{"formula": "NiAs-type MoN", "xc": "MACE-MPA-0 (machine-learned potential)", "unit cell volume (4 atoms) [Å³]": 41.16}
{"formula": "Li13MgO6(PO4)", "sg": "#81", "xc": "r²SCAN", "volume of the unit cell [Å³]": 238.2, "number of formula units Z": 1}
{"formula": "Lu2Co2Sn", "sg": "#127", "xc": "r²SCAN", "volume of the conventional unit cell (Z = 2) [Å³]": 189.2, "volume per atom [Å³]": 18.92}
{"formula": "Am2Br5", "sg": "#11", "xc": "r2SCAN+rVV10", "conventional cell volume (Z = 2) [Å³]": 440.3, "volume per atom [Å³]": 31.45}
{"formula": "rock-salt TaC", "sg": "#225", "xc": "r2SCAN+rVV10", "unit cell volume (Z = 4) [Å³]": 88.35}
{"formula": "HfNb2O6", "sg": "#139", "xc": "MACE-MPA-0 (machine-learned potential)", "unit cell volume [Å³]": 193.6, "number of formula units Z": 2}
{"formula": "Cu3CoSe4", "sg": "#215", "xc": "MACE-MPA-0 (machine-learned potential)", "conventional cell volume [Å³]": 174.9, "number of atoms in the cell": 8, "volume per atom [Å³]": 21.86}
{"formula": "TaW2", "sg": "#164", "xc": "r²SCAN", "unit cell volume [Å³]": 49.36, "number of atoms in the cell": 3, "volume per atom [Å³]": 16.45}
{"formula": "ScInS2", "sg": "#166", "xc": "PBEsol", "volume of the unit cell (hexagonal axes) [Å³]": 258.5, "number of formula units Z": 3}
{"formula": "BaPtCd3", "sg": "#107", "xc": "LDA", "cell volume (Z = 2) [Å³]": 239.7}
{"formula": "VPd7", "sg": "#225", "xc": "MACE-MPA-0 (machine-learned potential)", "unit cell volume (32 atoms) [Å³]": 486.8, "volume per atom [Å³]": 15.21}
{"formula": "TaMo5N9", "sg": "#8", "xc": "r²SCAN", "cell volume (Z = 4) [Å³]": 664.2}
{"formula": "Sr2SnBi2", "sg": "Immm", "xc": "r²SCAN", "unit cell volume [Å³]": 348.1, "number of formula units Z": 2, "volume per atom [Å³]": 34.81}
{"formula": "Cs3TlSn4", "sg": "#160", "xc": "PBE", "volume of the conventional unit cell (hexagonal axes, 24 atoms) [Å³]": 1278}
{"formula": "AgReO4", "sg": "I41/a", "xc": "PBEsol", "cell volume V [Å³]": 322.9, "number of atoms in the cell": 24}
{"formula": "cinnabar-type HgTe", "xc": "LDA+SOC", "unit cell volume (Z = 3) [Å³]": 170.5, "volume per atom [Å³]": 28.41}
{"formula": "Zr2GeSiO8", "sg": "#10", "xc": "CHGNet 0.3.0 (machine-learned potential)", "conventional cell volume [Å³]": 132.4, "number of formula units Z": 1}
{"formula": "UPt4Cd", "sg": "F-43m", "xc": "r²SCAN", "remark": "not the ground state; doubtful", "volume of the conventional unit cell (Z = 4) [Å³]": 437.1}
{"formula": "LaIrBiO6", "sg": "#149", "xc": "HSE06", "unit cell volume [Å³]": 130.5, "number of atoms in the cell": 9}
{"formula": "CaAuAs", "sg": "#187", "xc": "HSE06", "unit-cell volume (Z = 1) [Å³]": 68.77}
{"formula": "YInGaAlSb4", "sg": "#6", "xc": "PET-OMAD-S (machine-learned potential)", "cell volume V (8 atoms) [Å³]": 263.9, "volume per atom [Å³]": 32.99}
{"formula": "Ba", "sg": "#229", "xc": "revPBE", "unit cell volume [Å³]": 134.8, "number of atoms in the cell": 2}
{"formula": "Rb2CaMgSb2", "sg": "#115", "xc": "r²SCAN", "cell volume V (Z = 1) [Å³]": 225.3}
{"formula": "CeCr(BO3)2", "sg": "R-3", "xc": "r2SCAN+U", "unit cell volume (hexagonal axes) [Å³]": 326.7, "number of atoms in the cell": 30}
{"formula": "CsZnP", "sg": "P63/mmc", "xc": "HSE06", "unit cell volume [Å³]": 172.4, "number of atoms in the cell": 6}
{"formula": "Ni6SiTe2", "sg": "#107", "xc": "r²SCAN", "unit cell volume (Z = 2) [Å³]": 253.8, "volume per atom [Å³]": 14.10}
{"formula": "Y4O4Br3Cl", "sg": "#107", "xc": "PBE", "volume of the conventional unit cell (24 atoms) [Å³]": 537.2, "volume per atom [Å³]": 22.38}
{"formula": "A15 Ta3Au", "sg": "Pm-3n", "xc": "r²SCAN", "unit-cell volume (Z = 2) [Å³]": 141.4}
{"formula": "RbNaCdS2", "sg": "#119", "xc": "r²SCAN", "unit cell volume (10 atoms) [Å³]": 266.7, "volume per atom [Å³]": 26.67}
{"formula": "BaSrMgP2", "sg": "#36", "xc": "r2SCAN+rVV10", "conventional cell volume [Å³]": 565.2, "number of atoms in the cell": 20, "volume per atom [Å³]": 28.26}
{"formula": "GdFeO3-type LaTiO3", "xc": "r2SCAN+U", "volume of the unit cell (20 atoms) [Å³]": 252.2}
{"formula": "YRhH6", "sg": "#166", "xc": "r²SCAN", "volume of the unit cell (hexagonal axes) [Å³]": 196.8, "number of formula units Z": 3, "volume per atom [Å³]": 8.200}